{"compound": "monoclinic C14H10ClN3Pd", "space_group": "C2/c", "method": "r2SCAN+rVV10", "electric field gradient Vzz at Cl [×10²¹ V/m²]": 13.4, "ηQ(Cl)": 0.06, "modulus of the chlorine nuclear quadrupole coupling e²Qq/h [MHz]": 26.5, "highest nuclear quadrupole resonance frequency of chlorine [MHz]": 13.3}
{"compound": "orthorhombic PaCo5P2", "space_group": "Immm", "method": "r2SCAN", "electric field gradient Vzz at P [×10²¹ V/m²]": 3.04, "ηQ(P)": 0.33}